Calculated properties

| formula | symmetry | case | theory | result |
|---|---|---|---|---|
| SnxTi1−xO2 (x = 0.381) | P4_2/mnm | disordered solid solution | DFT (r2SCAN) | mixing energy 24.2 meV/atom; interaction parameter 0.308 eV per shared site; density 5.33 g/cm³; volume above Vegard's law 0.6 % |
| Mg3Zr2O7 | Cmcm | - | G₀W₀@r²SCAN (with r²SCAN's spin-orbit coupling added) | computed least direct gap by G0W0 with spin-orbit coupling 5.39 eV; computed excess of the least direct gap over the band gap by G0W0 with spin-orbit coupling 0.00 eV |